Q: What does r2SCAN meta-GGA give for CaNi4Ga in Cmmm?
A: The elastic constant (C44) is 52.9 GPa, the elastic constant (C55) is 89.4 GPa and the elastic constant (C66) is 54.3 GPa.

Q: What does r2SCAN+U give for Sr2FeF6 in P21/c?
A: The elastic constant (C46) is 1.5 GPa.

Task: estimate the r2SCAN+rVV10 result for Ba3Bi4O in P21/c.
Answer: elastic constant (C46) -2.3 GPa

Q: What does r2SCAN+U give for Sr4CrMoO8 in C2/m?
A: The elastic constant (C44) is 69.8 GPa, the elastic constant (C55) is 106 GPa, the elastic constant (C66) is 69.5 GPa, the elastic constant (C15) is 4.2 GPa, the elastic constant (C25) is 0.1 GPa and the elastic constant (C35) is 5.4 GPa.

Q: What does r2SCAN and HSE06 give for SrRuTaO6 in P312?
A: The elastic constant (C11) is 227 GPa, the elastic constant (C12) is 112 GPa, the elastic constant (C13) is 63.3 GPa, the elastic constant (C33) is 106 GPa, the elastic constant (C44) is 40.5 GPa and the elastic constant (C15) is 16.4 GPa.

Q: What does r2SCAN meta-GGA give for La3Sc2Zn3 in Immm?
A: The elastic constant (C11) is 65.5 GPa, the elastic constant (C12) is 39.1 GPa, the elastic constant (C13) is 37.5 GPa, the elastic constant (C22) is 96.5 GPa, the elastic constant (C23) is 21.3 GPa and the elastic constant (C33) is 81.0 GPa.

Task: estimate the r2SCAN meta-GGA result for ZrCrMn in Imma.
Answer: elastic constant (C44) 62.2 GPa, elastic constant (C55) 67.9 GPa and elastic constant (C66) 69.3 GPa

Q: What does r2SCAN meta-GGA give for Sc4AlC2Sb in P-6m2?
A: The elastic constant (C11) is 195 GPa, the elastic constant (C12) is 63.4 GPa, the elastic constant (C13) is 43.3 GPa, the elastic constant (C33) is 204 GPa and the elastic constant (C44) is 59.0 GPa.

Q: What does r2SCAN meta-GGA give for BaGaF5 in P212121?
A: The elastic constant (C11) is 50.9 GPa, the elastic constant (C12) is 37.4 GPa, the elastic constant (C13) is 22.3 GPa, the elastic constant (C22) is 79.4 GPa, the elastic constant (C23) is 36.1 GPa and the elastic constant (C33) is 125 GPa.

Task: estimate the r2SCAN+U result for ferrous fluoride (FeF2) in C2/m.
Answer: elastic constant (C11) 111 GPa, elastic constant (C12) 65.1 GPa, elastic constant (C13) 56.8 GPa, elastic constant (C22) 144 GPa, elastic constant (C23) 49.3 GPa and elastic constant (C33) 58.2 GPa

Q: What does r2SCAN+rVV10 and r2SCAN give for BaZnSnS4 in Fdd2?
A: The elastic constant (C44) is 14.8 GPa, the elastic constant (C55) is 25.5 GPa and the elastic constant (C66) is 15.7 GPa.

Task: estimate the r2SCAN meta-GGA result for Fe5Ni6Pd in Cmmm.
Answer: elastic constant (C11) 233 GPa, elastic constant (C12) 153 GPa, elastic constant (C13) 168 GPa, elastic constant (C22) 232 GPa, elastic constant (C23) 161 GPa and elastic constant (C33) 282 GPa